Computed values

When MgSc4Al6O16 [C2/m] is calculated with PBE0, the ΔH<sub>f</sub> is -3.34 eV atom⁻¹.
We ran DFT-r2SCAN on monoclinic Sm<sub>2</sub>HfN<sub>3</sub> [C2/m, No. 12] and found that its ΔH<sub>f</sub> is -1.83 eV atom⁻¹.
We ran r2SCAN+rVV10 on rhombohedral Zr<sub>2</sub>Te<sub>3</sub> [R-3, No. 148] and found that its ΔH<sub>f</sub> is -1.08 eV atom⁻¹.
When triclinic Nb<sub>3</sub>VMn<sub>8</sub> [P1, No. 1] is calculated with DFT-r2SCAN, the ΔH<sub>f</sub> is 0.00 eV atom⁻¹.
When tetragonal YIn<sub>4</sub>N<sub>5</sub> [I-4m2, No. 119] is calculated with DFT-HSE06, the ΔH<sub>f</sub> is -0.23 eV atom⁻¹.
We ran DFT-r2SCAN on Mg2Pd2Zn3 [C2/m] and found that its ΔH<sub>f</sub> is -0.44 eV atom⁻¹.
When tetragonal scandium diboride (ScB<sub>2</sub>) [I4<sub>1</sub>/amd, No. 141] is calculated with DFT-r2SCAN, the ΔH<sub>f</sub> is -0.78 eV atom⁻¹. Measurements on ScB2 (AlB2 type, P6/mmm) find a formation enthalpy of -307 kJ/mol (solution calorimetry).
When monoclinic Co<sub>2</sub>PtNb<sub>4</sub>Se<sub>12</sub> [C2/m, No. 12] is calculated with r2SCAN+rVV10, the ΔH<sub>f</sub> is -0.80 eV atom⁻¹.